First-principles data

HfZrS₂Se₂ in #12 / rVV10 / cell volume 294.8 Å³ / number of formula units Z 2
HfZr₂CN₂ in #44 / PBEsol / cell volume 143.6 Å³ / number of atoms in the cell 12
Mg₂Zn₃S₂O₃ in #1 / PBEsol / cell volume (Z = 1) 146.9 Å³
La₂AsSe in #123 / LDA / cell volume (4 atoms) 109.2 Å³
CaZrNb2O8 in I-4m2 / HSE06 / cell volume (24 atoms) 330.8 Å³ / volume per atom 13.78 Å³
Ge9Sn in Imm2 / GFN1-xTB (tight binding) / cell volume 499.8 Å³ / number of atoms in the cell 20
HfTiRh2Si2 in Pmn21 / HSE06 / cell volume (12 atoms) 178.7 Å³
ordered WS₁.₅Se₀.₅ in #156 / rev-vdW-DF2 / cell volume (6 atoms) 109.9 Å³
platinum aluminum silicide Pt₄AlSi₃ in #6 / r2SCAN / cell volume 121.1 Å³ / number of atoms in the cell 8
indium aluminum antimonide InAlSb₂ in #31 / PET-OMAD-S (machine-learned potential) / cell volume 253.3 Å³ / number of formula units Z 2
GeSc2S4 in Fmmm / r2SCAN / cell volume (28 atoms) 563.3 Å³
h-boron nitride in #194 / rVV10 / cell volume 36.43 Å³ / number of atoms in the cell 4
iron fluoride Fe₅F₁₄ in #65 / r²SCAN+U / cell volume 593.2 Å³ / number of formula units Z 2 / volume per atom 15.61 Å³
SnGe in C2/m / HSEsol / cell volume 445.7 Å³ / number of formula units Z 8
ordered InP₀.₅Sb₀.₅ in #12 / PET-MAD-S 1.6 (machine-learned potential) / cell volume 194.9 Å³ / number of atoms in the cell 8
LaGaSe3 in R3c / PBE / cell volume (hexagonal axes) 975.4 Å³ / number of formula units Z 6 / volume per atom 32.51 Å³